r2SCAN with spin–orbit coupling run on ZnWN2 [P6_3/mmc] (remark: The undoped crystal's own electrons and holes change the coefficient by 10 μV/K or more up to 10¹⁸ per cm³ at 600 K and up to 10¹⁹ at 900 K, and the second set's often at heavier doping and lower temperature too. Those values, of which some even have their sign reversed, hang on the gap, and on giving electrons and holes the same relaxation time. r2SCAN usually makes a gap too narrow. HSE06 gives these bands a gap of 0.95 eV) finished: σ_aa/τ at zero doping and T = 600 K = 0.063 ×10¹⁸ per Ω m s, σ_aa/τ at zero doping and T = 900 K = 0.54 ×10¹⁸ per Ω m s, undoped electrical conductivity over relaxation time along the c axis at 300 K = 0.00024 ×10¹⁸ per Ω m s, undoped electrical conductivity over relaxation time along the c axis at 600 K = 0.074 ×10¹⁸ per Ω m s, undoped electrical conductivity over relaxation time along the c axis at 900 K = 0.64 ×10¹⁸ per Ω m s